Computed values

Crystal; Space group; Method; Result
CsTl2LuF6; P2_1/c, No. 14; PBE; unit-cell volume (Z = 2) 454.8 Å³
La2Pt3Zn6; P-62m, No. 189; r2SCAN; "unit-cell volume 210.0 Å³; number of atoms in the cell 11; volume per atom 19.09 Å³"
Ti2Zn2NiCuAl2; P-4m2, No. 115; MS-PBEl; "unit-cell volume 111.2 Å³; number of atoms in the cell 8; volume per atom 13.90 Å³"
Rb3NaCoH6; R-3m, No. 166; r2SCAN; unit-cell volume (hexagonal axes, 33 atoms) 693.3 Å³